First-principles data

[r2SCAN+rVV10] LaI2Cl (Cmcm): layer electron affinity = 3.60 eV, layer thickness between outermost nuclei = 3.69 Å, layer spacing in the crystal = 6.86 Å, shortest contact between layers = 3.95 Å
[r2SCAN+rVV10] GeAt2 (P-3m1): layer electron affinity = 3.76 eV, layer thickness between outermost nuclei = 3.63 Å, layer strain when freed = 0.0 %, layer spacing in the crystal = 7.03 Å, shortest contact between layers = 4.22 Å
[r2SCAN+U+rVV10] CaCo2Mn4O12 (C2): layer electron affinity = 6.28 eV, layer net moment = 12 μB per formula unit, layer thickness between outermost nuclei = 7.39 Å, layer spacing in the crystal = 9.97 Å, shortest contact between layers = 2.95 Å
[r2SCAN+rVV10] InS (C2/m): layer electron affinity = 3.65 eV, layer thickness between outermost nuclei = 3.11 Å, layer spacing in the crystal = 4.09 Å, shortest contact between layers = 3.41 Å